When Li4Be3(PO4)3Br sodalite is calculated with r²SCAN shifted to the HSE06 gap, the direct absorption edge (α = 10 μm⁻¹) is 8.59 eV, the coefficient of direct absorption for 589 nm light is 0.00 per μm and the photovoltaic efficiency limit of a 0.5 μm film from direct optical transitions is 0.0 %.